According to DFT (PBE), VNb<sub>2</sub>TaC<sub>4</sub> (space group R3m, #160) has a unit cell volume (hexagonal axes) of 256.9 Å³ and a number of formula units Z of 3. According to DFT (r2SCAN), Ti<sub>3</sub>NbB<sub>4</sub> (space group Amm2, #38) has a unit cell volume of 172.8 Å³ and a number of atoms in the cell of 16.